Computed values

Co2 Ta1 (space group #227), under an applied pressure of 3 GPa
functional: PBEsol
net magnetic moment μ: 0.18 μB per atom

Ba3AlN3 (space group P63/m)
functional: r2SCAN
net magnetic moment μ: 0.00 μB per atom